r2SCAN+rVV10 gives Mg₄Ta₂O₉(0001) [P3̄c1] covered by Ti(0001) [P6₃/mmc] (remark: this method failed a lab check: work of separation) a work per unit area to separate the interface into two free surfaces of 2.26 J m-2.
r2SCAN+U+rVV10 gives cubic potassium sodium vanadium bromide (K₂NaVBr₆) [Fm3̄m, #225] a me* of 11.00 m0.
PBEsol gives a neutral N interstitial in Ba2GaBi5 [I4mm] (32-atom cell) a density of electronic states g(E) within roughly 0.4 eV on either side of the Fermi level of 0.480 states/eV per atom.
r2SCAN gives CaNi2AgZn2 [P-3m1] a density of electronic states g(E) within roughly 0.2 eV on either side of the Fermi level of 0.472 states/eV per atom.
r2SCAN predicts that La5ScAg4 [P4/mmm] has an electron occupation of the 4d subshell per silver atom of 9.7 and a mean energy of the filled silver 4d states measured from the Fermi level of -5.05 eV.
r2SCAN+rVV10 predicts that trigonal rubidium calcium neptunium bromide (RbCaNpBr₆) [P3̄1c, #163] has an electron density-of-states effective mass of 16 m0, a Nc at room temperature of 1.7e+21 per cm³, a gap to the next-higher conduction band in the same spin channel of 0.00 eV, an exchange splitting between the conduction band minima of the two spin channels of 0.78 eV, a m*_DOS,h of 10 m0 and an effective density of states in the valence band at room temperature of 8.1e+20 per cm³.
HSE06 gives triclinic Co₂F₈SbSr [P1̄, #2] a maximum magnitude of the atomic-sphere moment μ(Co) of 2.28 μB.
r2SCAN gives triclinic AsMn₂N₂Sr [P1̄, #2] a ρ of 4.39 g/cm3.
r2SCAN gives Al₀.₄₂B₀.₂₉Si₀.₂₉O₁.₆₄₅ glass (remark: a learned potential made the glass) a static dielectric constant ε0 of 5.561.
r2SCAN+rVV10 predicts that TlTmSe2 [R-3m] (at 300 K) has a κph of 1.6 W/mK, a κL (isotopically pure) of 1.6 W/mK, a lattice thermal conductivity including grain-boundary scattering (100 nm grains) of 1.2 W/mK, a lattice contribution to the thermal diffusivity of 1.1 mm²/s, an isochoric heat capacity per unit volume of 1.46 MJ/(m³ K) and a heat-capacity-weighted anharmonic phonon linewidth as a percentage of frequency of 2.6.
PBEsol gives monoclinic Al₂Ga₃P₂Sb₃ [Cm, #8] (remark: without LO-TO splitting) an ω_max(Γ) of 405 1/cm.
r2SCAN gives rhombohedral AmFr₂O₁₂Te₃ [R3̄m, #166] a volume of 16.4 A^3/atom.
vdW-DF-C09 predicts that orthorhombic lanthanum palladium gallium germanide (LaPdGa₂Ge) [Imm2, #44] (remark: doubtful: it includes the strain energy of another functional's geometry) has a formation energy of -0.74 eV atom⁻¹.
r2SCAN predicts that rhombohedral CuNSZr [R3̄m, #166] has a highest polar longitudinal optical phonon frequency of 654 1/cm.
r2SCAN predicts that InSi23 [Pm-3n] (at 600 K) has a heat-carrier mean free path (median) of 47 nm, a median group velocity of heat-carrying phonons of 3.6 km/s and a median relaxation time τ of the heat carriers of 13 ps.
r2SCAN predicts that cubic intermetallic IrPdCuGa [F4̄3m, #216] has a volume-normalized absorption cross section of a small nanosphere in water (400–700 nm) of 17 μm²/μm³ and a volume-normalized absorption cross section of a small nanosphere in water (700–1350 nm) of 5.4 μm²/μm³.